r²SCAN run on Ge2Li6O9Sn (#5) finished: volume of the unit cell = 643.0 Å³, number of formula units Z = 4, volume per atom = 8.930 Å³
r²SCAN run on ZrTi4N5 (Immm) finished: volume of the unit cell (20 atoms) = 201.8 Å³
PBEsol run on RbCs4Cl3Br2 (P4/mmm) finished: volume of the unit cell (10 atoms) = 347.1 Å³, volume per atom = 34.71 Å³
r2SCAN+rVV10 run on LiRhTe2 (#164) finished: volume of the unit cell = 85.68 Å³, number of atoms in the cell = 4
r2SCAN+rVV10 run on AuBaScSe3 (#11) finished: volume of the unit cell = 303.6 Å³, number of atoms in the cell = 12
PET-OMat-S (machine-learned potential) run on hexagonal MoP finished: volume of the unit cell (Z = 1) = 28.99 Å³, volume per atom = 14.49 Å³
PBE run on LaZnSbO (P4/nmm) finished: volume of the unit cell = 174.1 Å³, number of formula units Z = 2
rev-vdW-DF2 run on Mo2ReTe8Ti (#187) finished: volume of the unit cell (12 atoms) = 313.4 Å³